According to LAK, cubic HfRuRhAl in F-43m has a unit cell volume of 249.5 Å³ and a number of atoms in the cell of 16.

According to DFT (LDA), cubic NiAg2Al in F-43m has a unit cell volume (16 atoms) of 226.3 Å³.

At the DFT (PBEsol) level, cubic LiRuGa2 in Fm-3m shows a unit cell volume of 213.7 Å³ and a number of formula units Z of 4.

At the r2SCAN+D3(BJ) level, orthorhombic TiW2ReS8 in Pmm2 shows a unit cell volume of 214.5 Å³ and a number of atoms in the cell of 12.

According to r2SCAN+rVV10, monoclinic TcO2·2H2O in C2/m has a unit cell volume (Z = 2) of 138.4 Å³.

At the DFT (r2SCAN) level, monoclinic In2Ti2O7 in C2/m shows a unit cell volume (22 atoms) of 301.2 Å³.

At the DFT (r2SCAN) level, Ba2GeSiP4 in P42/nnm shows a unit cell volume of 541.8 Å³, a number of formula units Z of 2 and a volume per atom of 33.86 Å³.

At the SevenNet-0 (machine-learned potential) level, monoclinic AlGa3P2As2 in Cm shows a unit cell volume (16 atoms) of 354.3 Å³.